First-principles data

* Y$_{3}$Co$_{2}$Ga$_{4}$ (space group C2/m): r²SCAN net magnetic moment μ 0.00 μ_B/atom
* HfZr$_{2}$N (space group C222$_{1}$): r²SCAN net magnetic moment μ 0.00 μ_B/atom
* Hf5AuBi2 (space group I4/mcm): r2SCAN+rVV10 net magnetic moment μ 0.00 μ_B/atom
* VPd$_{6}$In (space group P4/mmm), pressure: 10 GPa: r²SCAN net magnetic moment μ 0.14 μ_B/atom
* Li$_{2}$ScNpS$_{4}$ (space group P2/m): r²SCAN net magnetic moment μ 0.50 μ_B/atom
* BaPa$_{2}$Se$_{5}$ (space group I4/mcm): r2SCAN+rVV10 net magnetic moment μ 0.25 μ_B/atom
* MoCo (space group P4/mmm), keeping the MoIr lattice: vdW-DF2 net magnetic moment μ 0.00 μ_B/atom
* MgZnPbMnO$_{6}$ (space group R3): HLE17 net magnetic moment μ 0.30 μ_B/atom
* CaIr$_{2}$O$_{5}$ (space group Pbam): r²SCAN (remark: the magnetic order is undecided) net magnetic moment μ 0.00 μ_B/atom
* zinc sulfide (ZnS) (space group P4$_{2}$/mnm): r²SCAN net magnetic moment μ 0.00 μ_B/atom
* TlIr$_{2}$F$_{11}$ (space group Ibam): r²SCAN net magnetic moment μ 0.29 μ_B/atom
* Mg$_{2}$Ta$_{2}$VO$_{8}$ (space group C2/c): r2SCAN+U net magnetic moment μ 0.00 μ_B/atom
* Li$_{3}$GdN$_{2}$ (space group Ia$\bar{3}$): r2SCAN+rVV10 net magnetic moment μ 0.00 μ_B/atom
* Pd$_{14}$AgAl (space group Amm2): r²SCAN net magnetic moment μ 0.21 μ_B/atom
* copper(III) oxide (Cu$_{2}$O$_{3}$) (space group R$\bar{3}$c): r2SCAN+rVV10 net magnetic moment μ 0.00 μ_B/atom
* Cu$_{2}$Fe$_{3}$Ti(PO$_{4}$)$_{6}$ (space group P1): r2SCAN+U net magnetic moment μ 0.34 μ_B/atom
* HfFe3 (space group P63/mmc): r²SCAN net magnetic moment μ 1.52 μ_B/atom
* L10 CrPt: r²SCAN net magnetic moment μ 0.00 μ_B/atom
* pyrite-type manganese ditelluride: r2SCAN+rVV10 net magnetic moment μ 1.65 μ_B/atom
* MnNi (space group Cmmm): MS-B86bl net magnetic moment μ 1.88 μ_B/atom
* CsNiScS$_{3}$ (space group P2$_{1}$/m): r2SCAN+rVV10 net magnetic moment μ 0.00 μ_B/atom
* CdMnH$_{2}$Cl$_{8}$ (space group C2/m): r2SCAN+U+rVV10 net magnetic moment μ 0.25 μ_B/atom
* vanadium tetrafluoride (VF$_{4}$) (space group C2/c): r2SCAN+U+rVV10 net magnetic moment μ 0.20 μ_B/atom
* CsYMnCl6 (space group P-31c): GGA-PBEsol net magnetic moment μ 0.56 μ_B/atom
* BaSr$_{2}$NiSi$_{2}$O$_{8}$ (space group P$\bar{3}$m1): HSE net magnetic moment μ 0.14 μ_B/atom
* beta-KSiH3 (space group Pnma): r2SCAN+rVV10 net magnetic moment μ 0.00 μ_B/atom
* PbY2TiTa2O12 (space group P-1): r²SCAN net magnetic moment μ 0.00 μ_B/atom
* Ni$_{3}$O$_{2}$(BO$_{3}$) (space group Pbam): r2SCAN+U net magnetic moment μ 0.33 μ_B/atom
* Ca$_{3}$Au (space group Pnma): r²SCAN net magnetic moment μ 0.00 μ_B/atom
* Y$_{6}$CoRh (space group Pmn2$_{1}$): r²SCAN net magnetic moment μ 0.07 μ_B/atom
* Na$_{2}$InNpCl$_{6}$ (space group R3): r2SCAN+rVV10 net magnetic moment μ 0.40 μ_B/atom
* V$_{2}$Fe$_{4}$Al$_{3}$ (space group P$\bar{3}$m1): r²SCAN net magnetic moment μ 0.00 μ_B/atom